tetragonal niobium oxyphosphate (NbO(PO4)); r²SCAN, harmonic; upper bound over lower bound of the lowest forbidden phonon frequency range (DFT-r2SCAN, 1 if there is none): 1.12; r2SCAN zero-point vibrational energy: 91.4 meV atom⁻¹; r2SCAN vibrational entropy at 298 K: 109.9 J/(mol K)
tetragonal AgCa2Ge3Pt4 (space group No. 115); DFT (r2SCAN); ΔE_hull: 52 meV atom⁻¹; cohesive energy: 4.88 eV per atom; density of states at the Fermi level: 0.49 per eV per atom; unrenormalized Sommerfeld coefficient γ_0: 11.7 mJ/(mol K²); crystal density: 10.35 g/cc; energy of formation including the spin-orbit interaction: -0.711 eV per atom
triclinic Ni3Rh7 (space group No. 2); DFT (r2SCAN); ΔE_hull: 37 meV atom⁻¹; cohesive energy: 5.17 eV per atom; density of states at the Fermi level: 1.24 per eV per atom; unrenormalized Sommerfeld coefficient γ_0: 29.2 mJ/(mol K²); crystal density: 11.49 g/cc
tetragonal Co2MgV (110) (space group No. 123), film thickness 8.1 Å; PBEsol+DMFT; γ: 10.192 mJ/(mol K²)
tetragonal AgCo4Ti5 (space group No. 123), +0.5% [110] uniaxial strain; PBEsol+DMFT; γ: 49.19 mJ/(mol K²)
rhombohedral Ag2Au4CaMg (space group No. 166); DFT (r2SCAN); ΔE_hull: 67 meV atom⁻¹; cohesive energy: 3.31 eV per atom; density of states at the Fermi level: 0.31 per eV per atom; unrenormalized Sommerfeld coefficient γ_0: 5.92 mJ/(mol K²); crystal density: 11.74 g/cc; energy of formation including the spin-orbit interaction: -0.396 eV per atom
orthorhombic O4SnV (space group No. 65); r²SCAN+U; phonon contribution to the entropy (T = 50 K): 3.6 J/(mol K); phonon contribution to the entropy (T = 100 K): 18.6 J/(mol K); phonon contribution to the entropy (T = 200 K): 59.4 J/(mol K); phonon contribution to the entropy (T = 298 K): 98.4 J/(mol K); phonon contribution to the entropy (T = 600 K): 186.0 J/(mol K); phonon contribution to the entropy (T = 1000 K): 258.0 J/(mol K)
orthorhombic Ga3LiRu2 (space group No. 65); DFT (r2SCAN); ΔE_hull: 11 meV atom⁻¹; cohesive energy: 4.17 eV per atom; density of states at the Fermi level: 0.32 per eV per atom; unrenormalized Sommerfeld coefficient γ_0: 4.56 mJ/(mol K²); crystal density: 8.47 g/cc
Ba2MnGe2O7 (space group P-421m); r²SCAN+U; molar heat capacity at constant volume at 50 K: 61 J/(mol K); molar heat capacity at constant volume at 100 K: 125 J/(mol K); molar heat capacity at constant volume at 200 K: 197 J/(mol K); molar heat capacity at constant volume at 298 K: 235 J/(mol K); molar heat capacity at constant volume at 600 K: 278 J/(mol K); molar heat capacity at constant volume at 1000 K: 292 J/(mol K)
tetragonal Ni2SnZr2 (space group No. 127); DFT (r2SCAN); ΔE_hull: 46 meV atom⁻¹; cohesive energy: 5.38 eV per atom; density of states at the Fermi level: 0.46 per eV per atom; unrenormalized Sommerfeld coefficient γ_0: 5.45 mJ/(mol K²); crystal density: 8.14 g/cc; energy of formation including the spin-orbit interaction: -0.589 eV per atom
non-crystalline B0.67Si0.33O1.665; r²SCAN+rVV10 (remark: a learned potential made the glass); phonon entropy S_ph (T = 300 K): 1.68 k_B per atom; zero-point vibrational energy (ZPVE): 121 meV atom⁻¹
Pr2Co5B2 (space group Cmcm); DFT (r2SCAN); ΔE_hull: 115 meV atom⁻¹; density of states at the Fermi level: 0.46 per eV per atom; unrenormalized Sommerfeld coefficient γ_0: 9.72 mJ/(mol K²); crystal density: 8.43 g/cc; total mag. moment w/o 4f contribution: 0.00 μB per formula unit
Zr2GeO6 (space group C2/c); PET-MAD, harmonic, on a structure that the potential relaxed and DFT didn't; MLIP ratio of the top to the bottom of the first phonon gap (1 if gapless): 1; vibrational zero-point energy calculated with a machine learning force field: 73.9 meV atom⁻¹; MLIP vibrational entropy S_vib at 298 K: 150.3 J/(mol K)
orthorhombic distrontium cuprate (Sr2CuO3) (space group No. 71), uniaxially strained by +2% along [001], zero transverse strain; PBEsol+DMFT (remark: doubtful: the run may have ended in a false, metastable or unconverged electronic or spin state); γ: 2.958 mJ/(mol K²)
monoclinic Ge2LaRu (space group No. 11); DFT (r2SCAN); ΔE_hull: 3 meV atom⁻¹; cohesive energy: 5.25 eV per atom; density of states at the Fermi level: 0.37 per eV per atom; unrenormalized Sommerfeld coefficient γ_0: 3.48 mJ/(mol K²); crystal density: 7.74 g/cc
hexagonal Ge2PdY3Zn3 (space group No. 189); DFT (r2SCAN); ΔE_hull: 0.0 meV atom⁻¹; cohesive energy: 3.99 eV per atom; density of states at the Fermi level: 0.36 per eV per atom; unrenormalized Sommerfeld coefficient γ_0: 7.65 mJ/(mol K²); crystal density: 6.74 g/cc
orthorhombic MnN3Zr2 (space group No. 71); DFT (r2SCAN); ΔE_hull: 70 meV atom⁻¹; cohesive energy: 6.28 eV per atom; density of states at the Fermi level: 0.28 per eV per atom; unrenormalized Sommerfeld coefficient γ_0: 3.90 mJ/(mol K²); crystal density: 6.98 g/cc
tetragonal CoTi4Zr (110) (space group No. 123), film thickness 8.4 Å; PBEsol+DMFT; γ: 25.044 mJ/(mol K²)
CaIn2Ga (space group I4/mmm); DFT (r2SCAN); ΔE_hull: 117 meV atom⁻¹; cohesive energy: 2.78 eV per atom; density of states at the Fermi level: 0.47 per eV per atom; unrenormalized Sommerfeld coefficient γ_0: 4.40 mJ/(mol K²); crystal density: 5.84 g/cc
Sc2ZrNiAg2Al3 (space group Amm2); DFT (r2SCAN); ΔE_hull: 55 meV atom⁻¹; cohesive energy: 4.35 eV per atom; density of states at the Fermi level: 0.58 per eV per atom; unrenormalized Sommerfeld coefficient γ_0: 12.24 mJ/(mol K²); crystal density: 5.57 g/cc
orthorhombic manganese aluminum (MnAl) (space group No. 51); DFT (r2SCAN); ΔE_hull: 32 meV atom⁻¹; cohesive energy: 3.70 eV per atom; density of states at the Fermi level: 0.47 per eV per atom; unrenormalized Sommerfeld coefficient γ_0: 2.20 mJ/(mol K²); crystal density: 4.84 g/cc [experiment: MnAl (τ (L1_0), P4/mmm): density = 5.2 g/cm³]
rhombohedral Ni2SiSr (space group No. 166); DFT (r2SCAN); ΔE_hull: 12 meV atom⁻¹; cohesive energy: 4.44 eV per atom; density of states at the Fermi level: 0.55 per eV per atom; unrenormalized Sommerfeld coefficient γ_0: 5.20 mJ/(mol K²); crystal density: 5.29 g/cc
hexagonal Li3P (space group P63/mmc); PET-OMAD-S (machine-learned potential); S_298.15: 78.92 J/(mol K)
SrUO4 (space group R-3m); DFT (r2SCAN); phonon contribution to the entropy (T = 50 K): 9.0 J/(mol K); phonon contribution to the entropy (T = 100 K): 33.0 J/(mol K); phonon contribution to the entropy (T = 200 K): 84.6 J/(mol K); phonon contribution to the entropy (T = 298 K): 127.8 J/(mol K); phonon contribution to the entropy (T = 600 K): 220.2 J/(mol K); phonon contribution to the entropy (T = 1000 K): 294.0 J/(mol K) [experiment: standard entropy = 153.15 J/(mol K) (α (rhombohedral), 298.15 K, low-temperature calorimetry)]